First-principles data

When Cr2MnPbO8 (C2/m, No. 12) is calculated with r²SCAN+U shifted to the HSE06 gap, the theoretical absorption onset energy minus bandgap is 0.10 eV, the direct absorption edge (α = 10 μm⁻¹) is 2.56 eV, the direct absorption coefficient at 589 nm is 0.00 per μm and the ideal solar conversion efficiency of a 0.5 micron thick PV cell without phonon-assisted absorption is 15.8 %. When TmTbK2Te4 (P2/m, No. 10) is calculated with r²SCAN+rVV10 shifted to the HSE06 gap (remark: 4f levels left out), the theoretical absorption onset energy minus bandgap is 0.98 eV, the direct absorption edge (α = 10 μm⁻¹) is 2.96 eV, the direct absorption coefficient at 589 nm is 0.038 per μm and the ideal solar conversion efficiency of a 0.5 micron thick PV cell without phonon-assisted absorption is 5.4 %. We ran r²SCAN+rVV10 shifted to the HSE06 gap on CuCs4P2Cl12 (C2/m, No. 12) and found that its theoretical absorption onset energy minus bandgap is 0.04 eV, its direct absorption edge (α = 10 μm⁻¹) is 2.26 eV, its direct absorption coefficient at 589 nm is 0.00 per μm and its ideal solar conversion efficiency of a 0.5 micron thick PV cell without phonon-assisted absorption is 14.2 %. When IrSBr (Pmmn, No. 59) is calculated with r²SCAN+rVV10 shifted to the HSE06 gap, the theoretical absorption onset energy minus bandgap is 0.02 eV and the ideal solar conversion efficiency of a 0.5 micron thick PV cell without phonon-assisted absorption is 32.5 %. When V3Cr2TlS8 (Cm, No. 8) is calculated with r²SCAN shifted to the HSE06 gap, the theoretical absorption onset energy minus bandgap is 0.20 eV, the direct absorption edge (α = 10 μm⁻¹) is 1.89 eV, the direct absorption coefficient at 589 nm is 16 per μm and the ideal solar conversion efficiency of a 0.5 micron thick PV cell without phonon-assisted absorption is 23.4 %. We ran r²SCAN shifted to the HSE06 gap on Y2CeLi3Se6 (C2/m, No. 12) and found that its theoretical absorption onset energy minus bandgap is 0.70 eV, its direct absorption edge (α = 10 μm⁻¹) is 5.10 eV, its direct absorption coefficient at 589 nm is 0.00 per μm and its ideal solar conversion efficiency of a 0.5 micron thick PV cell without phonon-assisted absorption is 2.1 %. We ran r²SCAN shifted to the HSE06 gap on CaMgSe2 (P4/mmm) and found that its theoretical absorption onset energy minus bandgap is 0.20 eV, its direct absorption edge (α = 10 μm⁻¹) is 3.75 eV, its direct absorption coefficient at 589 nm is 0.00 per μm and its ideal solar conversion efficiency of a 0.5 micron thick PV cell without phonon-assisted absorption is 13.0 %. When Na6MnTe4 (P63mc) is calculated with r²SCAN+rVV10 shifted to the HSE06 gap, the theoretical absorption onset energy minus bandgap is 0.10 eV, the direct absorption edge (α = 10 μm⁻¹) is 3.31 eV, the direct absorption coefficient at 589 nm is 0.00 per μm and the ideal solar conversion efficiency of a 0.5 micron thick PV cell without phonon-assisted absorption is 8.9 %.